Computed values

Ba4PbZr5O15 (barium lead zirconium oxide) (space group Cmmm) was studied in PBE, where its conventional cell volume equals 751.0 Å³ and its number of atoms in the cell equals 50.

Within PET-MAD-S 1.6 (machine-learned potential), LaPd3Se4 (lanthanum palladium selenide) (space group Pm-3n) is found to have a unit cell volume of 352.0 Å³, a number of atoms in the cell of 16 and a volume per atom of 22.00 Å³.

B2 LuAu was studied in SevenNet-0 (machine-learned potential), where its volume of the unit cell (2 atoms) equals 44.04 Å³.

LiIrSe2 (lithium iridium selenide) (space group R-3m) was studied in PBEsol, where its cell volume (hexagonal axes, Z = 3) equals 218.2 Å³.

FeTe2O5Br (space group P21/c) was studied in PBEsol, where its unit cell volume (72 atoms) equals 1179 Å³ and its volume per atom equals 16.37 Å³.

Within GAM, Li2TlBiBr6 (space group R-3) is found to have a volume of the conventional unit cell (hexagonal axes) of 1092 Å³ and a number of formula units Z of 3.

Ca4Zr3O10 (calcium zirconium oxide) (space group Pbca) was studied in HSE06, where its conventional cell volume (68 atoms) equals 901.7 Å³.

Mo5SiB2 (space group I4/mcm) was studied in r2SCAN, where its unit cell volume (32 atoms) equals 402.2 Å³ and its volume per atom equals 12.57 Å³.

PtPd2In3 (space group P4/mmm) was studied in PBEsol, where its cell volume equals 103.3 Å³, its number of formula units Z equals 1 and its volume per atom equals 17.22 Å³.

W4Cr5 intermetallic (space group I4/mmm) was studied in MACE-MPA-0 (machine-learned potential), where its unit cell volume equals 249.8 Å³ and its number of atoms in the cell equals 18.

Within r2SCAN, Zr4O2SbS (space group P-6m2) is found to have a unit cell volume (Z = 1) of 129.8 Å³ and a volume per atom of 16.23 Å³.

Rb3As7 (rubidium arsenide) (space group P1) was studied in r2SCAN+rVV10, where its unit cell volume (10 atoms) equals 352.7 Å³.